CoRh2Ir2 (space group Immm) by DFT (r2SCAN) (remark: metallic, and in good metals electrons carry most of the heat) -> K/G 1.77, longitudinal sound velocity 5.68 km/s, shear wave velocity 3.22 km/s, vm 3.58 km/s, θD 449 K, κph,min 1.2 W/m·K
Sc2Ir3Sn2 (space group R3m) by DFT (r2SCAN) (remark: metallic, and in good metals electrons carry most of the heat) -> K/G 2.09, longitudinal sound velocity 4.80 km/s, shear wave velocity 2.59 km/s, vm 2.89 km/s, θD 327 K, κph,min 0.80 W/m·K
LaYCoCu (space group Amm2) by DFT (r2SCAN) (remark: metallic, and in good metals electrons carry most of the heat) -> K/G 2.61, longitudinal sound velocity 3.56 km/s, shear wave velocity 1.79 km/s, vm 2.01 km/s, θD 212 K, κph,min 0.50 W/m·K
Hf2Ti3In2 (space group C2/m) by DFT (r2SCAN) (remark: metallic, and in good metals electrons carry most of the heat) -> K/G 2.30, longitudinal sound velocity 4.30 km/s, shear wave velocity 2.25 km/s, vm 2.52 km/s, θD 276 K, κph,min 0.67 W/m·K
CaMgNiGe2 (space group I-4m2) by DFT (r2SCAN) (remark: metallic, and in good metals electrons carry most of the heat) -> K/G 1.63, longitudinal sound velocity 5.36 km/s, shear wave velocity 3.12 km/s, vm 3.46 km/s, θD 389 K, κph,min 0.92 W/m·K
Ni2IrSi (space group Fmmm) by DFT (r2SCAN) (remark: metallic, and in good metals electrons carry most of the heat) -> K/G 2.49, longitudinal sound velocity 5.71 km/s, shear wave velocity 2.92 km/s, vm 3.27 km/s, θD 430 K, κph,min 1.3 W/m·K
Tl10Hg3Cl16 (space group I4/m) by r2SCAN+rVV10 -> K/G 2.93, longitudinal sound velocity 2.25 km/s, shear wave velocity 1.09 km/s, vm 1.22 km/s, θD 120 K, κph,min 0.27 W/m·K
Pd4Pt3 (space group C2/m) by DFT (r2SCAN) (remark: metallic, and in good metals electrons carry most of the heat) -> K/G 4.34, longitudinal sound velocity 4.22 km/s, shear wave velocity 1.77 km/s, vm 2.00 km/s, θD 240 K, κph,min 0.70 W/m·K
MnCuZnGa (space group Pmmm) by DFT (r2SCAN) (remark: metallic, and in good metals electrons carry most of the heat) -> K/G 1.74, longitudinal sound velocity 4.97 km/s, shear wave velocity 2.83 km/s, vm 3.15 km/s, θD 395 K, κph,min 1.0 W/m·K
C15 GdMg2 by DFT (r2SCAN) (remark: metallic, and in good metals electrons carry most of the heat) -> K/G 1.81, longitudinal sound velocity 4.14 km/s, shear wave velocity 2.34 km/s, vm 2.60 km/s, θD 260 K, κph,min 0.55 W/m·K
Ni3Zn2As (space group R-3m) by DFT (r2SCAN) (remark: metallic, and in good metals electrons carry most of the heat) -> K/G 2.80, longitudinal sound velocity 5.25 km/s, shear wave velocity 2.58 km/s, vm 2.90 km/s, θD 372 K, κph,min 1.1 W/m·K
La6NiAg (space group I4/mmm) by DFT (r2SCAN) (remark: metallic, and in good metals electrons carry most of the heat) -> K/G 2.25, longitudinal sound velocity 2.94 km/s, shear wave velocity 1.55 km/s, vm 1.74 km/s, θD 163 K, κph,min 0.34 W/m·K
Ru2In2Ga (space group P4/mbm) by DFT (r2SCAN) (remark: metallic, and in good metals electrons carry most of the heat) -> K/G 2.43, longitudinal sound velocity 4.95 km/s, shear wave velocity 2.55 km/s, vm 2.85 km/s, θD 328 K, κph,min 0.83 W/m·K
CH8N4O4S (space group P-1) by r2SCAN+rVV10 -> K/G 2.13, longitudinal sound velocity 4.35 km/s, shear wave velocity 2.34 km/s, vm 2.61 km/s, θD 382 K, κph,min 1.2 W/m·K
Bi3VO7 (space group P-1) by DFT (r2SCAN) -> K/G 1.35, longitudinal sound velocity 3.06 km/s, shear wave velocity 1.87 km/s, vm 2.07 km/s, θD 246 K, κph,min 0.61 W/m·K
Y2ScPt7P3 (space group I-4m2) by DFT (r2SCAN) (remark: metallic, and in good metals electrons carry most of the heat) -> K/G 3.24, longitudinal sound velocity 4.47 km/s, shear wave velocity 2.09 km/s, vm 2.35 km/s, θD 272 K, κph,min 0.73 W/m·K
Pt9GaAl2 (space group P4/mmm) by DFT (r2SCAN) (remark: metallic, and in good metals electrons carry most of the heat) -> K/G 2.61, longitudinal sound velocity 4.59 km/s, shear wave velocity 2.31 km/s, vm 2.59 km/s, θD 314 K, κph,min 0.85 W/m·K
VNi3Ga2 (space group P4/mmm) by DFT (r2SCAN) (remark: metallic, and in good metals electrons carry most of the heat) -> K/G 3.14, longitudinal sound velocity 5.53 km/s, shear wave velocity 2.62 km/s, vm 2.94 km/s, θD 383 K, κph,min 1.1 W/m·K
NbPt2Cu (space group Pmmn) by DFT (r2SCAN) (remark: metallic, and in good metals electrons carry most of the heat) -> K/G 2.78, longitudinal sound velocity 4.84 km/s, shear wave velocity 2.39 km/s, vm 2.68 km/s, θD 324 K, κph,min 0.88 W/m·K
Ta2Nb (space group P-3m1) by DFT (r2SCAN) (remark: metallic, and in good metals electrons carry most of the heat) -> K/G 3.36, longitudinal sound velocity 4.40 km/s, shear wave velocity 2.03 km/s, vm 2.29 km/s, θD 260 K, κph,min 0.69 W/m·K
Pd14InSb (space group P4/mmm) by DFT (r2SCAN) (remark: metallic, and in good metals electrons carry most of the heat) -> K/G 3.94, longitudinal sound velocity 4.49 km/s, shear wave velocity 1.95 km/s, vm 2.21 km/s, θD 264 K, κph,min 0.75 W/m·K
Ba2Zn3AlSn4 (space group P-4m2) by DFT (r2SCAN) (remark: metallic, and in good metals electrons carry most of the heat) -> K/G 1.73, longitudinal sound velocity 3.79 km/s, shear wave velocity 2.16 km/s, vm 2.40 km/s, θD 242 K, κph,min 0.51 W/m·K
KNaEuTaO5 (space group P4/nmm) by DFT (r2SCAN) -> K/G 1.98, longitudinal sound velocity 4.85 km/s, shear wave velocity 2.66 km/s, vm 2.97 km/s, θD 360 K, κph,min 0.94 W/m·K
Ba5BiP2 (space group I4/mcm) by r2SCAN+rVV10 -> K/G 1.53, longitudinal sound velocity 3.25 km/s, shear wave velocity 1.92 km/s, vm 2.13 km/s, θD 188 K, κph,min 0.35 W/m·K
TiTaGe (space group P-62m) by DFT (r2SCAN) (remark: metallic, and in good metals electrons carry most of the heat) -> K/G 2.03, longitudinal sound velocity 5.39 km/s, shear wave velocity 2.94 km/s, vm 3.28 km/s, θD 385 K, κph,min 0.98 W/m·K
CrSbS2 (space group R-3m) by DFT (r2SCAN) (remark: metallic, and in good metals electrons carry most of the heat) -> K/G 3.01, longitudinal sound velocity 4.87 km/s, shear wave velocity 2.34 km/s, vm 2.63 km/s, θD 284 K, κph,min 0.70 W/m·K
Na3AgCl4 (space group I4/mmm) by DFT (r2SCAN) -> K/G 2.10, longitudinal sound velocity 4.16 km/s, shear wave velocity 2.24 km/s, vm 2.50 km/s, θD 267 K, κph,min 0.62 W/m·K
Ba12Zn6In (space group Im-3) by DFT (r2SCAN) (remark: metallic, and in good metals electrons carry most of the heat) -> K/G 1.84, longitudinal sound velocity 2.35 km/s, shear wave velocity 1.32 km/s, vm 1.47 km/s, θD 125 K, κph,min 0.23 W/m·K
CaCu2SiS4 (space group I-42m) by DFT (r2SCAN) -> K/G 3.89, longitudinal sound velocity 5.11 km/s, shear wave velocity 2.24 km/s, vm 2.52 km/s, θD 279 K, κph,min 0.73 W/m·K
Cu2FeGeS4 (space group I-4) by DFT (r2SCAN) -> K/G 2.31, longitudinal sound velocity 5.45 km/s, shear wave velocity 2.86 km/s, vm 3.19 km/s, θD 360 K, κph,min 0.89 W/m·K
Na2CdCl4 (space group Pbam) by DFT (r2SCAN) -> K/G 2.35, longitudinal sound velocity 3.86 km/s, shear wave velocity 2.01 km/s, vm 2.25 km/s, θD 234 K, κph,min 0.53 W/m·K
C13H18N2O7 (space group P1) by r2SCAN+rVV10 -> K/G 2.30, longitudinal sound velocity 4.06 km/s, shear wave velocity 2.13 km/s, vm 2.39 km/s, θD 347 K, κph,min 1.1 W/m·K